Simulation summary

At the r2SCAN and r2SCAN+rVV10 level, Ruddlesden-Popper cesium tetrachlorocadmate shows an ion-clamped dielectric constant of 2.78, a lattice contribution to the permittivity ε_latt of 4.02, a real part of the refractive index of 1.67, a birefringence of 0.020, a reflectance in the transparent region below the gap of 0.063 and an electronic polarisability of 20.5 Å³ per formula unit. According to r2SCAN and r2SCAN+rVV10, BiAg3Te3 (R-3) has an ion-clamped dielectric constant of 20.1, a lattice contribution to the permittivity ε_latt of 46.1, a real part of the refractive index of 4.48, a birefringence of 0.233, a reflectance in the transparent region below the gap of 0.403 and an electronic polarisability of 40.2 Å³ per formula unit. At the hybrid DFT (HSE06) level, TaLaBa2O6 (C2/m) shows an ion-clamped dielectric constant of 4.07, a real part of the refractive index of 2.02, a birefringence of 0.017, a reflectance in the transparent region below the gap of 0.114 and an electronic polarisability of 19.6 Å³ per formula unit. At the DFT (r2SCAN) level, InBa2F7 (P21/c) shows an ion-clamped dielectric constant of 2.39, a lattice contribution to the permittivity ε_latt of 5.88, a real part of the refractive index of 1.55, a birefringence of 0.009, a reflectance in the transparent region below the gap of 0.046 and an electronic polarisability of 12.2 Å³ per formula unit.